Cu3TaTe2Se2 [#35], temperature: 900, bands: hse06, carriers: electrons, doping: 19; AMSET without the carriers' screening of phonons (r2SCAN's bands fitted to HSE06's, with spin-orbit coupling); μe (AMSET, 900 K): 18 cm2/V·s; electron mobility μe at 900 K along the second-highest-mobility axis (AMSET): 19 cm2/V·s; polar optical phonon (POP) fraction of intrinsic electron scattering at 900 K: 65 %; intrinsic electron–polar-phonon scattering rate at 900 K: 38.7 per ps; μn from AMSET at 900 K and 10¹⁹ electrons/cm³: 11 cm2/V·s; AMSET n-type conductivity at 900 K for n = 10¹⁹ cm⁻³: 18 S/cm
Sc2SeS2 [#71]; AMSET without the carriers' screening of phonons (r2SCAN's bands fitted to HSE06's, with spin-orbit coupling); μe (AMSET, 900 K): 8 cm2/V·s; maximum n-type power factor at 900 K (AMSET): 18.8 μW/(cm K²); Seebeck coefficient calculated with AMSET at 900 K and an electron concentration of 10¹⁹ cm⁻³: -465 uV/K; maximum n-type thermoelectric figure of merit at 900 K for an assumed κL: 0.80; electron mobility μe at 900 K along the second-highest-mobility axis (AMSET): 6 cm2/V·s; intrinsic electron–polar-phonon scattering rate at 900 K: 307.6 per ps